DFT results

[HSE06] rhombohedral Am₂BrF₄ in R-3m: theoretical energy gap for one spin direction = 6.54 eV
[HSE06] Cs2Mg3AcF12 in R-3m: theoretical energy gap for one spin direction = 9.53 eV
[HSE06] triclinic Ba₂GaF₈ in P-1: theoretical energy gap for one spin direction = 9.15 eV
[HSE06] monoclinic Na₂CePaTe₄ in P2/m: theoretical energy gap for one spin direction = 2.09 eV
[HSE06] Ag3ThI2Cl6 in C2/m: theoretical energy gap for one spin direction = 3.75 eV
[HSE06] cubic CaCu₃Ni₄O₁₂ in Im-3: theoretical energy gap for one spin direction = 2.58 eV
[HSE06] orthorhombic Na₂SrInF₈ in Pmmm: theoretical energy gap for one spin direction = 6.80 eV
[HSE06] RbCu2F4 in I41/a: theoretical energy gap for one spin direction = 3.99 eV
[HSE06] tetragonal CuMg₁₄FeO₁₆ in P4/mmm: theoretical energy gap for one spin direction = 4.70 eV
[HSE06] monoclinic Ag₃ZrCl₂F₆ in C2/m: theoretical energy gap for one spin direction = 4.27 eV
[HSE06] trigonal Ba₃CaSn₂O₉ in P-3m1: theoretical energy gap for one spin direction = 4.87 eV
[HSE06] rhombohedral Cs₂Mg₃ScF₁₂ in R-3m: theoretical energy gap for one spin direction = 9.42 eV